Computed values

Calculations on Ir on Ge's site in In4GeS4 in Pa-3 with r2SCAN, against HSE06's band edges yield a defect donor level below the conduction band edge of 0.92 eV and a deepest defect level measured from the nearest band edge of 0.92 eV.
Experiment gives Ga (Cmce) a density of 5.907 g/cm³ (at STP) and a cohesive energy of 2.78 eV per atom (sublimation energy). With r2SCAN meta-GGA, we obtain for Ga in R-3m, No. 166 (non-spin-polarized) a mass density of 5.34 g/cm3, a cohesive energy Ec of 2.79 eV/atom and a D(EF) of 0.202 per eV per atom.
With r2SCAN meta-GGA, we obtain for RhGaSn in F-43m, No. 216 a reflectance at a wavelength of 450 nm of 46 %, a reflectance at a wavelength of 550 nm of 41 %, a reflectance at a wavelength of 633 nm of 46 % and a reflectance at a wavelength of 650 nm of 52 %.
With r2SCAN+rVV10, we obtain for amorphous Ge–Te–Se (8 at.% Ge, 20 at.% Te and 72 at.% Se) (remark: a learned potential made the glass; its conductivities tend to be high) a Cahill-Pohl minimum thermal conductivity at 300 K of 0.23 W m-1 K-1, a high-T Cahill-Watson-Pohl minimum thermal conductivity of 0.24 W m-1 K-1, a vL of 2.08 km s⁻¹ and a transverse acoustic velocity of 1.09 km s⁻¹.